Computed values

CuAlTeS (Cc, #9), N replacing S ($\mathrm{N_{S}}$), in the growth that favours it most by r²SCAN with HSE06 band edges (remark: further charges may be stable) → formation energy with the Fermi level at midgap 1.70 eV
In2BSbAs2 (Imm2), +1% uniaxial strain along [100], other dimensions held by mBEEF → average DOS within approximately ±0.2 eV of the Fermi level 0.091 states/eV per atom